Simulation summary

At the r²SCAN level, cubic Cs2KRuF6 in Fm-3m shows a net magnetization of 0.10 μB per atom.

At the r²SCAN level, orthorhombic La3Cu2Sn2 in Immm shows a net magnetization of 0.11 μB per atom.